Simulation summary

crystal & space group & theory & result \\
\hline
Cu$_{10}$ScY & #47 & DFT (r2SCAN) & E_above_hull 16 meV/atom; cohesive energy of the solid 4.09 eV per atom; N(E$_F$) 0.49 per eV per atom; unenhanced Sommerfeld coefficient γ 13.9 mJ/(mol K²); theoretical density 7.55 g cm⁻³ \\
Sc$_7$Mg$_{48}$BiLi$_8$O$_{64}$ & #139 & a learned potential, harmonic, on a structure that the potential relaxed and DFT didn't & zero-point energy from a machine-learned potential 73.2 meV/atom; MLIP vibrational entropy S$_{vib}$ at 298 K 1805 J/(mol K) \\